Simulation summary

With DFT-r2SCAN, we obtain for NiPdCu2 [P4/mmm] a ΔHf of 0.01 eV/atom.

Calculations on ScNb2Pd9 [I4/mmm] with DFT-r2SCAN yield a ΔHf of -0.56 eV/atom.

With DFT-HSE06, we obtain for NbSnS2Se2 [P-3m1] (remark: doubtful: it includes the strain energy of another functional's geometry) a ΔHf of -0.64 eV/atom.

With DFT-r2SCAN, we obtain for RhPdB [Fdd2] a ΔHf of -0.35 eV/atom.

With DFT-r2SCAN, we obtain for Ti4SiN2 [Cmcm] a ΔHf of -1.43 eV/atom.

Calculations on ordered AlAs0.2Sb0.8 [R3m] with DFT-r2SCAN yield a ΔHf of -0.30 eV/atom.

Calculations on K2NaZnF6 [I4/m] with WC yield a ΔHf of -2.49 eV/atom.

Calculations on ScNiRhSi2 [I-4m2] with DFT-PBEsol yield a ΔHf of -0.94 eV/atom.

Calculations on NaCa2Lu2AsS4 [C2/m] with DFT-r2SCAN yield a ΔHf of -2.11 eV/atom.

With r2SCAN+U+rVV10, we obtain for Co(HSeO3)2·2H2O [P21/c] a ΔHf of -1.05 eV/atom.

Calculations on La3P2S [P-3m1] with DFT-r2SCAN yield a ΔHf of -2.09 eV/atom.

Calculations on CdNi2O4 [I41/amd] with r2SCAN+U yield a ΔHf of -1.06 eV/atom.

Calculations on Mg2RhBi5 [Cmcm] with r2SCAN+rVV10 yield a ΔHf of -0.11 eV/atom.

Calculations on Sr3NiO4 [C2/m] with r2SCAN+U yield a ΔHf of -2.54 eV/atom.

Calculations on Ta2NbFe9 [R-3m] with DFT-r2SCAN yield a ΔHf of 0.03 eV/atom.

Calculations on BaZnGeO4 [P1] with DFT-r2SCAN yield a ΔHf of -2.25 eV/atom.